{"compound": "HfZr6TaN8", "space_group": "Fm-3m", "method": "DFT-PBEsol", "atomic volume [A^3/atom]": 12}
{"compound": "Li2LaAlO4 (lithium lanthanum aluminum oxide)", "space_group": "I-42m, #121", "method": "MACE-MPA-0 (machine-learned potential)", "frequency of the lowest Γ-point optical mode (negative values denote imaginary frequencies) [cm-1]": 153.3}
{"compound": "Ti-Ta-Mo compound TiTa6Mo5", "space_group": "P4/mmm, #123", "method": "r2SCAN+rVV10", "G-modulus [GPa]": 52, "Young's modulus [GPa]": 144}
{"compound": "P-4m2 AlGaAs2(112) [zincblende (110)] on I-42d CuAlSe2(110), fit 2", "method": "r2SCAN+rVV10", "reversible work per unit area to separate the interface into two free surfaces [J m-2]": 1.44, "closest atomic contact across the interface [angstrom]": 2.32, "interfacial dipole [eV]": -0.09}
{"compound": "chalcopyrite AgAlTe2(110) on a zinc-blende ZnTe(110) substrate", "method": "r2SCAN+rVV10", "remark": "not checked against measurements", "band offset VBM(AgAlTe2) − VBM(ZnTe) [eV]": 0.03, "band offset CBM(AgAlTe2) − CBM(ZnTe) [eV]": 0.03}
{"compound": "Sb3AsSe6", "space_group": "P21/m, #11", "system": "sheet, 2 layers", "method": "rev-vdW-DF2", "surface electron affinity (EA) [eV]": 4.6}
{"compound": "Al5C3N", "space_group": "P63mc, #186", "system": "+1.5% biaxial strain in the (10-10) plane", "method": "DFT-PBEsol", "frequency of the lowest Γ-point optical mode (negative values denote imaginary frequencies) [cm-1]": 79.21, "average electronic part of the relative permittivity": 7.356, "polarization-averaged long-wavelength refractive index": 2.712}
{"compound": "Co-Pd-Pt-Cu compound Co2PdPt4Cu", "space_group": "P4mm, #99", "method": "DFT (r2SCAN)", "formation enthalpy [eV atom⁻¹]": -0.1}